Calculated properties

With r²SCAN, we obtain for SbP3O9 (Cc) a M_tot per f.u. of 0.00 μB.
Calculations on Mn2KH7 (Cmmm, No. 65) with r²SCAN+rVV10 (remark: another spin order may be lower) yield a M_tot per f.u. of 7.36 μB.
Calculations on CdAg4Ge2S7 (Cc, No. 9) with r²SCAN+rVV10 yield a M_tot per f.u. of 0.00 μB.
With r²SCAN+rVV10, we obtain for Zr6SiBr12 (R-3, No. 148) a M_tot per f.u. of 0.00 μB.
With r²SCAN+U, we obtain for Ni5ZnO8 (P1, No. 1) a M_tot per f.u. of 2.00 μB.
Calculations on Ba8Ca8Mo7SeF56 (P1) with r²SCAN+U (remark: the magnetic order is undecided) yield a M_tot per f.u. of 22.00 μB.
With r²SCAN, we obtain for Pd4CoIr7 (C2) (remark: another spin order may be lower) a M_tot per f.u. of 3.21 μB.
Calculations on SnCl2F2 (tin(IV) dichloride difluoride) (Cmce, No. 64) with rev-vdW-DF2 yield a M_tot per f.u. of 0.00 μB.
Calculations on CoBTe3 (P21) with r²SCAN+rVV10 yield a M_tot per f.u. of 0.00 μB.
Calculations on MnIn2F4 (I4/mmm, No. 139) with GGA-PBEsol (remark: other calculations of this phase find no net moment) yield a M_tot per f.u. of 5.00 μB.
Calculations on PbHfCl6 (C2/c) with r²SCAN+rVV10 yield a M_tot per f.u. of 0.00 μB.
With GGA-PBEsol, we obtain for Nb6Ra4O13 (I4/mmm, No. 139) a M_tot per f.u. of 0.00 μB.
Calculations on L21 Ni2MnSb with GGA-PBE yield a M_tot per f.u. of 3.96 μB.
Calculations on SrGe2 (I41/amd) with r²SCAN yield a M_tot per f.u. of 0.00 μB.
With r²SCAN, we obtain for GaPdMg2Ba (P4/mmm, No. 123) a M_tot per f.u. of 0.87 μB.
With r²SCAN, we obtain for Ru5Ni (Amm2, No. 38) a M_tot per f.u. of 0.00 μB.